Crystal, Space group, Method, Index of refraction at 589 nm along a principal axis tilted 33° from a, Refractive index at 27° from [001] at a wavelength of 589 nm, Refractive index at 589 nm for light polarized along b
Ge3Cl5F, Cm, r²SCAN+rVV10 shifted to the HSE06 gap, 2.03, 2.07, 2.19